Simulation summary

Q: What does DFT-r2SCAN give for TiSn₇O₁₆ in Immm, orthorhombic?
A: The axial strain εa (%) at a volume strain of 1% is 0.40, the percent change in lattice parameter b per 1% change in volume is 0.41 and the percent expansion of the c axis for 1% volume expansion is 0.18.

Q: What does r²SCAN with HSE06 band edges give for an O-site vacancy in lithium tantalate in Pnma, orthorhombic (site 4c at 0.39 0.25 0.69) (remark: further charges may be stable)?
A: The emission linewidth at room temperature for hole capture by the +1 charge state is 0.63 eV.

Task: estimate the DFT-r2SCAN result for Ca₂IrPdSn₄ in Amm2, orthorhombic.
Answer: 44 component of the elastic stiffness tensor in Voigt notation 31.6 GPa, 55 component of the elastic stiffness tensor in Voigt notation 32.7 GPa and 66 component of the elastic stiffness tensor in Voigt notation 63.0 GPa

Task: estimate the DFT-r2SCAN result for Co₇₃Hf₁₃Mo₈B₆ metallic glass (remark: a learned potential made the glass).
Answer: material density 10.140 g/cm³ and ΔE_form 0.021 eV atom⁻¹

Q: What does DFT-r2SCAN give for YNiAl3 in Pnma?
A: The energy of the highest-frequency phonon mode is 49 meV.

Task: estimate the r²SCAN+rVV10 result for a (1̄ 1 1) slab of AuP₁₀ in P1̄, triclinic (top layer Au₂P, then 2 P).
Answer: E_surf 0.25 J/m²

Task: estimate the r²SCAN+rVV10 shifted to the HSE06 gap result for C₆H₉FO₄ in P2₁2₁2₁, orthorhombic.
Answer: static index of refraction (electronic only) 1.56, high-frequency dielectric constant 2.42, real part of the complex refractive index at 589 nm 1.57, long-wavelength birefringence 0.051, birefringence at 589 nm 0.053 and Vd 70

Q: What does r²SCAN+rVV10 give for amorphous 95Al₂O₃·5La₂O₃ (remark: a learned potential made the glass)?
A: The Cahill-Pohl minimum thermal conductivity at room temperature is 1.4 W m-1 K-1, the high-temperature k_min from the Cahill model is 1.7 W m-1 K-1, the longitudinal elastic wave speed is 7.46 km/s and the transverse speed of sound is 4.07 km/s.